Simulation summary

| Compound | Symmetry | Case | Theory | Remark | Result |
|---|---|---|---|---|---|
| α-bismuth monobromide | - | at a temperature of 300 K | r2SCAN+rVV10 | - | lattice contribution to the b-axis thermal conductivity 1.7 W/mK |
| uranium nitride (UN) | R-3m | - | DFT-r2SCAN | - | maximum ρλ over the transport axes 16.4 ×10⁻¹⁶ Ω m² |
| Ba12O19V4 | C2/m | - | r2SCAN+U | - | shortest V–O distance 1.81 angstrom; shortest Ba–O distance 2.57 angstrom |
| FeNi2Y2 | Cmce | - | DFT-r2SCAN | - | theoretical density 6.41 g/cm³; energy relative to competing phases 28 meV per atom; energy of cohesion 4.71 eV atom⁻¹; DOS at the Fermi level 0.48 per eV per atom |
| LaSi2Zn3 | C2/m | - | DFT-r2SCAN | - | reflectivity at 450 nm 54 %; reflectivity at 550 nm 55 %; reflectivity at 633 nm 58 %; reflectivity at 650 nm 58 % |
| Ba2CaI6 | P21/c | - | DFT-r2SCAN | - | magnetic moment per atom 0.00 Bohr magnetons per atom |
| FeO6SbZr | P312 | - | r2SCAN+U | - | mean atomic volume 11.6 Å3/atom |
| Pnnm Ti2Se(100) on top of Pca2_1 hafnium oxide (100) | - | - | r2SCAN+rVV10 | this method failed a lab check: work of separation | work per unit area to separate the interface into two free surfaces 2.17 J/m² |